Q: What does r2SCAN meta-GGA give for SrLaAg4 (Immm)?
A: The E_hull is 22 meV per atom, the energy of cohesion is 3.14 eV atom⁻¹, the density of states at the Fermi energy is 0.77 per eV per atom, the γ_bare is 10.86 mJ/(mol K²) and the ρ is 7.09 g/cm^3.

Task: estimate the r2SCAN meta-GGA result for YFeSn3 (Amm2).
Answer: E_hull 171 meV per atom, energy of cohesion 3.93 eV atom⁻¹, density of states at the Fermi energy 0.43 per eV per atom, γ_bare 5.00 mJ/(mol K²), ρ 6.90 g/cm^3 and formation enthalpy with spin-orbit coupling -0.214 eV atom⁻¹

Q: What does r2SCAN meta-GGA give for SrMgAl (Imma)?
A: The E_hull is 35 meV per atom, the energy of cohesion is 2.54 eV atom⁻¹, the density of states at the Fermi energy is 0.59 per eV per atom, the γ_bare is 4.17 mJ/(mol K²) and the ρ is 2.85 g/cm^3.

Q: What does r2SCAN meta-GGA give for IrInGe (P4/nmm)?
A: The E_hull is 30 meV per atom, the energy of cohesion is 4.73 eV atom⁻¹, the density of states at the Fermi energy is 0.44 per eV per atom, the γ_bare is 3.09 mJ/(mol K²), the ρ is 10.98 g/cm^3 and the formation enthalpy with spin-orbit coupling is -0.260 eV atom⁻¹.

Q: What does r2SCAN meta-GGA give for strontium-intercalated graphite (SrC6)?
A: The E_hull is 0.0 meV per atom, the energy of cohesion is 6.86 eV atom⁻¹, the density of states at the Fermi energy is 0.23 per eV per atom, the γ_bare is 3.71 mJ/(mol K²) and the ρ is 3.33 g/cm^3.

Task: estimate the r2SCAN meta-GGA result for MnPt4Al3 (R-3m).
Answer: E_hull 81 meV per atom, energy of cohesion 5.53 eV atom⁻¹, density of states at the Fermi energy 0.28 per eV per atom, γ_bare 5.36 mJ/(mol K²), ρ 13 g/cm^3 and formation enthalpy with spin-orbit coupling -0.909 eV atom⁻¹

Q: What does r2SCAN meta-GGA give for Mg4MnB10 (P6/mmm)?
A: The E_hull is 26 meV per atom, the energy of cohesion is 5.01 eV atom⁻¹, the density of states at the Fermi energy is 0.25 per eV per atom, the γ_bare is 8.7 mJ/(mol K²) and the ρ is 3.12 g/cm^3.

Q: What does r2SCAN+rVV10 give for Au2InGaTe4 (I-42m)?
A: The E_hull is 51 meV per atom, the energy of cohesion is 3.14 eV atom⁻¹, the density of states at the Fermi energy is 0.018 per eV per atom, the γ_bare is 0.32 mJ/(mol K²), the ρ is 7.25 g/cm^3 and the formation enthalpy with spin-orbit coupling is -0.210 eV atom⁻¹.

Task: estimate the r2SCAN meta-GGA result for ordered Sr1.5Ca3.5Pd2 (C2/m).
Answer: E_hull 82 meV per atom, energy of cohesion 2.98 eV atom⁻¹, density of states at the Fermi energy 0.61 per eV per atom, γ_bare 10.08 mJ/(mol K²) and ρ 3.65 g/cm^3

Q: What does r2SCAN meta-GGA give for SrLaCu2Si2 (P-3m1)?
A: The E_hull is 9 meV per atom, the energy of cohesion is 4.35 eV atom⁻¹, the density of states at the Fermi energy is 0.30 per eV per atom, the γ_bare is 4.20 mJ/(mol K²) and the ρ is 5.13 g/cm^3.

Q: What does r2SCAN+rVV10 give for Hg3Bi4Sb2 (P-1)?
A: The E_hull is 56 meV per atom, the energy of cohesion is 1.95 eV atom⁻¹, the density of states at the Fermi energy is 0.29 per eV per atom, the γ_bare is 6.03 mJ/(mol K²), the ρ is 10.11 g/cm^3 and the formation enthalpy with spin-orbit coupling is 0.062 eV atom⁻¹.

Task: estimate the r2SCAN+rVV10 result for Na2LaBr4 (Imma).
Answer: E_hull 102 meV per atom, energy of cohesion 3.59 eV atom⁻¹, density of states at the Fermi energy 0.29 per eV per atom, γ_bare 4.83 mJ/(mol K²) and ρ 3.71 g/cm^3